Computed values

1. double perovskite Ba2O6ScTa: HSE06 net magnetic moment 0.00 μB/formula unit
2. Ag3MnS4 (space group I-42m): TASK magnetic moment 2.00 μB/formula unit
3. BaLi2Pt (space group R3m): r2SCAN total magnetic moment per formula unit 0.00 μB
4. ZrFe4Sb2 (space group P42/mnm): PBE (remark: another spin order may be lower) net magnetic moment 8.07 μB/formula unit
5. FHInN (space group Pca2_1): HSE06+D3 magnetic moment 0.00 μB/formula unit
6. Fe2CoGe (space group F-43m): r2SCAN+rVV10 total magnetization 5.75 μB per formula unit
7. Cl8Na2V3 (space group R-3m): PBEsol (remark: not the ground state) magnetic moment per formula unit 9.00 μB
8. AgLa4Zn (space group P4/mmm): r2SCAN total magnetic moment 2.27 μB per formula unit